Calculated properties

NaInThBr6 (space group P-31c); r²SCAN+rVV10; energy spacing of the two uppermost valence bands 0.45 eV
LuGaB2O6 (space group R-3), under biaxial strain of +3% in the (0001) plane; rSCAN; harmonic mean of the directional hole effective masses 2.162 m_0
Ti5Cu3 (space group P4/mmm); MACE-MPA-0 (machine-learned potential); frequency of the lowest Γ-point optical mode (negative values denote imaginary frequencies) 78.07 cm⁻¹
CsTiSnCl6 (space group C2); r²SCAN+U+rVV10; effective DOS N_v (T = 300 K) 3.4e+20 cm^-3; energy separation to the next valence band of the same spin 0.59 eV; ΔE to VB top of opposite spin 0.62 eV
La3CdRh4O14 (space group C2), (001) surface plane; r2SCAN meta-GGA; γ_surf 1.01 J/m²
BeZnSn2As4 (space group I-42m), (001) surface plane, terminated by half a plane of BeZn, with 2 As beneath, from the bulk band edges; HSE06 hybrid DFT; E_vac − E_VBM 5.37 eV
CaAlTeO6 (space group P-31c); r2SCAN meta-GGA; Al–O nearest-neighbor distance 1.91 angstrom; Te–O nearest-neighbor distance 1.92 angstrom; Ca–O nearest-neighbor distance 2.36 angstrom
B5PAs3Sb (space group R3m), +3% biaxial strain in the (10-10) plane; GFN1-xTB (tight binding); cell volume per atom 14.2 Å³/atom